Calculated properties

Pt5PbSi (P4/mmm, no. 123), conduction electrons by HSE06 + SOC => Seebeck coefficient at 300 K (doping 1e+18 per cm³) 0 μV/K, Seebeck coefficient at 300 K (doping 1e+19 per cm³) 0 μV/K, Seebeck coefficient at 300 K (doping 1e+20 per cm³) 0 μV/K, Seebeck coefficient at 300 K (doping 1e+21 per cm³) -3 μV/K
Sr3Al3N5 (P-1, no. 2), conduction electrons by HSE06 + SOC => Seebeck coefficient at 300 K (doping 1e+18 per cm³) -352 μV/K, Seebeck coefficient at 300 K (doping 1e+19 per cm³) -167 μV/K, Seebeck coefficient at 300 K (doping 1e+20 per cm³) -49 μV/K
Na5Hf2F13 (C2/m, no. 12), hole carriers by r2SCAN + SOC (remark: The holes are so heavy that they may hop rather than move in bands, which the calculation assumes) => Seebeck coefficient at 300 K (doping 1e+18 per cm³) 790 μV/K, Seebeck coefficient at 300 K (doping 1e+19 per cm³) 592 μV/K, Seebeck coefficient at 300 K (doping 1e+20 per cm³) 393 μV/K, Seebeck coefficient at 300 K (doping 1e+21 per cm³) 192 μV/K
Y4C7 (P21/c, no. 14), conduction electrons by HSE06 + SOC => Seebeck coefficient at 300 K (doping 1e+18 per cm³) -379 μV/K, Seebeck coefficient at 300 K (doping 1e+19 per cm³) -192 μV/K, Seebeck coefficient at 300 K (doping 1e+20 per cm³) -59 μV/K
wurtzite InAs (P63mc, no. 186), hole carriers by HSE06 + SOC => Seebeck coefficient at 300 K (doping 1e+18 per cm³) 392 μV/K, Seebeck coefficient at 300 K (doping 1e+19 per cm³) 220 μV/K, Seebeck coefficient at 300 K (doping 1e+20 per cm³) 94 μV/K, Seebeck coefficient at 300 K (doping 1e+21 per cm³) 35 μV/K
BaAg2SiSe2S2 (C2), electrons by HSE06 + SOC => Seebeck coefficient at 300 K (doping 1e+18 per cm³) -320 μV/K, Seebeck coefficient at 300 K (doping 1e+19 per cm³) -142 μV/K, Seebeck coefficient at 300 K (doping 1e+20 per cm³) -51 μV/K
RbYS2 (R-3m, no. 166), hole carriers by HSE06 + SOC => Seebeck coefficient at 300 K (doping 1e+18 per cm³) 515 μV/K, Seebeck coefficient at 300 K (doping 1e+19 per cm³) 323 μV/K, Seebeck coefficient at 300 K (doping 1e+20 per cm³) 166 μV/K, Seebeck coefficient at 300 K (doping 1e+21 per cm³) 45 μV/K
PrBi2O4Cl (P4/mmm, no. 123), hole carriers by HSE06 => Seebeck coefficient at 300 K (doping 1e+18 per cm³) 577 μV/K, Seebeck coefficient at 300 K (doping 1e+19 per cm³) 379 μV/K, Seebeck coefficient at 300 K (doping 1e+20 per cm³) 192 μV/K, Seebeck coefficient at 300 K (doping 1e+21 per cm³) 61 μV/K
ZrCuSiAs-type LaZnAsO, conduction electrons by HSE06 + SOC => Seebeck coefficient at 300 K (doping 1e+18 per cm³) -343 μV/K, Seebeck coefficient at 300 K (doping 1e+19 per cm³) -159 μV/K, Seebeck coefficient at 300 K (doping 1e+20 per cm³) -50 μV/K
YBiSn2O7 (Imma, no. 74), conduction electrons by HSE06 + SOC => Seebeck coefficient at 300 K (doping 1e+18 per cm³) -434 μV/K, Seebeck coefficient at 300 K (doping 1e+19 per cm³) -241 μV/K, Seebeck coefficient at 300 K (doping 1e+20 per cm³) -88 μV/K, Seebeck coefficient at 300 K (doping 1e+21 per cm³) -42 μV/K
GeOF2 (Pnna, no. 52), hole carriers by HSE06 + SOC (remark: The holes are so heavy that they may hop rather than move in bands, which the calculation assumes) => Seebeck coefficient at 300 K (doping 1e+18 per cm³) 834 μV/K, Seebeck coefficient at 300 K (doping 1e+19 per cm³) 636 μV/K, Seebeck coefficient at 300 K (doping 1e+20 per cm³) 437 μV/K, Seebeck coefficient at 300 K (doping 1e+21 per cm³) 240 μV/K
MoO3 (Pc, no. 7), conduction electrons by r2SCAN + SOC => Seebeck coefficient at 300 K (doping 1e+18 per cm³) -637 μV/K, Seebeck coefficient at 300 K (doping 1e+19 per cm³) -440 μV/K, Seebeck coefficient at 300 K (doping 1e+20 per cm³) -249 μV/K, Seebeck coefficient at 300 K (doping 1e+21 per cm³) -91 μV/K